Simulation summary

* ZrZn (space group No. 123): r2SCAN+D3(BJ) cell volume V 36.04 Å³, number of atoms in the cell 2, volume per atom 18.02 Å³
* La₄FeSb₂Se₁₀ (space group No. 57): PBE cell volume V 1741 Å³, number of atoms in the cell 68, volume per atom 25.61 Å³
* Ba₂GaSbO₆ (space group No. 225): r2SCAN cell volume V (Z = 4) 523.5 Å³, volume per atom 13.09 Å³
* ZrSn₂Te₆ (space group No. 164): rev-vdW-DF2 cell volume V (Z = 1) 281.6 Å³
* KLiBeTe₂ (space group No. 156): SCAN0 cell volume V (5 atoms) 133.6 Å³
* SmAgPb (space group P63mc): PET-OMat-S (machine-learned potential) cell volume V 157.3 Å³, number of formula units Z 2
* Ba₂CuAu (space group No. 160): r2SCAN+rVV10 cell volume V (hexagonal axes, 12 atoms) 447.1 Å³, volume per atom 37.26 Å³
* CaZnAsCl (space group No. 166): SCAN+rVV10 cell volume V (hexagonal axes, 24 atoms) 549.4 Å³
* BaSnIr₂O₆ (space group No. 148): HSE06 cell volume V (hexagonal axes, 30 atoms) 474.9 Å³
* L12 Pd3Au (space group Pm-3m): PET-OMAD-S (machine-learned potential) cell volume V (Z = 1) 60.49 Å³, volume per atom 15.12 Å³
* RbKPdBr₄ (space group No. 47): PBEsol cell volume V 243.2 Å³, number of formula units Z 1, volume per atom 34.74 Å³
* Pb₂SnSe₃ (space group No. 164): r2SCAN cell volume V (Z = 1) 172.5 Å³
* AgCuO₄ (space group No. 74): PBEsol cell volume V 305.4 Å³, number of formula units Z 4
* ordered GeS₁.₇₅Te₀.₂₅ (space group No. 160): HSE06 cell volume V (hexagonal axes, 36 atoms) 746.0 Å³, volume per atom 20.72 Å³
* IrAgSn4 (space group P4/mmm): HSE06 cell volume V (Z = 1) 139.8 Å³
* YCuGa₂Al₄ (space group No. 123): MACE-MPA-0 (machine-learned potential) cell volume V 142.6 Å³, number of formula units Z 1, volume per atom 17.82 Å³
* RbAlC₂O₆ (space group No. 148): r2SCAN-L cell volume V (hexagonal axes) 364.1 Å³, number of formula units Z 3
* In₃GaS₆ (space group No. 146): MACE-MPA-0 (machine-learned potential) cell volume V (hexagonal axes) 649.4 Å³, number of formula units Z 3, volume per atom 21.65 Å³
* ordered SnS₀.₂₅Se₀.₇₅ (space group No. 74): PBEsol cell volume V (32 atoms) 815.7 Å³
* Cd8SeS3Te4 (space group P3m1): PET-MAD-S 1.6 (machine-learned potential) cell volume V 488.1 Å³, number of formula units Z 1, volume per atom 30.50 Å³
* Ca2LaPt2PdPb3 (space group Amm2): r2SCAN cell volume V 430.7 Å³, number of atoms in the cell 18
* Si₄GeC₂Sn (space group No. 156): PET-MAD-S 1.6 (machine-learned potential) cell volume V 133.5 Å³, number of formula units Z 1, volume per atom 16.68 Å³
* KTcCl₄ (space group No. 8): r2SCAN cell volume V 963.4 Å³, number of atoms in the cell 36, volume per atom 26.76 Å³
* PtNi₂ (space group No. 164): EAM (force field) cell volume V (Z = 1) 36.12 Å³